Computed values

Q: What does HSE give for γ-CsI₃Pb (Pnma, no. 62) ((001)-plane biaxial strain: -0.5%)?
A: The longest distance from Cs to its first shell of neighbours is 4.398 Å and the strain normal to the (001) plane is 0.399 %.